DFT-r2SCAN gives Ba2Ag12In7 (P-6) a calculated band gap of 0.0 eV.

DFT-r2SCAN gives Sn3AlMg4Sr2 (P-4m2) a field gradient Vzz (Sr) of 2.04 ×10²¹ V/m², a field gradient's asymmetry (Sr) of 0.53, a quadrupole coupling size (Sr) of 15.0 MHz, a highest NQR line (Sr) of 2.45 MHz, a field gradient Vzz (Al) of -3.55 ×10²¹ V/m² and a field gradient's asymmetry (Al) of 0.00.

DFT-r2SCAN gives Al8Y3Sr (P3m1) a mean interband ε2 from 800 to 2500 nm of 37.

G0W0+BSE gives TaNa7O6 (R3) a binding energy of the lowest direct exciton of 0.931 eV, an energy of the lowest bright exciton of 4.225 eV and a refractive index at 589 nm with excitons of 1.850.

r2SCAN+rVV10 predicts that Ba3GeS5 (Pnma) has a highest phonon frequency of 446 cm-1, a highest longitudinal phonon frequency at gamma of 446 cm-1, a mean phonon frequency of 169 cm-1, a Debye temperature of the mean phonon frequency of 323 K, a widest phonon gap of 144 cm-1 and a zero point energy of 31.4 meV/atom.

r2SCANh predicts that monticellite (CaMgSiO4) (Pnma) has an energy of formation of -3.2 eV/atom. Measurements on it find a formation enthalpy of -2263.1 kJ/mol (monticellite, 298 K).

DFT-r2SCAN predicts that GaPd4La2Sb3 (P-4m2) has an elastic constant (C11) of 148 GPa, an elastic constant (C12) of 66.3 GPa, an elastic constant (C13) of 91.2 GPa, an elastic constant (C33) of 140 GPa and an elastic constant (C66) of 30.0 GPa.

HSE06 + spin-orbit coupling gives holes in KAg2PS4 (I-42m) a Seebeck coefficient at 900 K (doping 1e+18 per cm³) of 621 μV/K, a Seebeck coefficient at 900 K (doping 1e+19 per cm³) of 425 μV/K, a Seebeck coefficient at 900 K (doping 1e+20 per cm³) of 247 μV/K and a Seebeck coefficient at 900 K (doping 1e+21 per cm³) of 122 μV/K.

DFT-r2SCAN predicts that Ni3MnNb2 (P6_3/mmc) has a nearest neighbours (Ni–Ni) of 2.36 Å, a nearest neighbours (Mn–Ni) of 2.42 Å and a nearest neighbours (Nb–Ni) of 2.80 Å.

DFT-r2SCAN predicts that Pd2Ni3CuTe8 (R3m) has an electrons per atom (filled shells, Te 5s) of 1.9, a band centre from the Fermi level (filled shells, Te 5s) of -11.92 eV, an electrons per atom (filled shells, Te 5p) of 4.3 and a band centre from the Fermi level (filled shells, Te 5p) of -3.65 eV.

r2SCAN + spin-orbit coupling predicts that VYRbBr6 (P-31c) has a magnetic anisotropy constant of 0.0023 MJ/m³, a magnetic anisotropy energy of 0.0046 meV per magnetic atom and a spin magnetisation of 0.11 T.

DFT-r2SCAN gives SnPd9Sc2 (P4/mmm) a field gradient Vzz (Sc) of 0.24 ×10²¹ V/m², a field gradient's asymmetry (Sc) of 0.00, a quadrupole coupling size (Sc) of 1.26 MHz and a highest NQR line (Sc) of 0.269 MHz.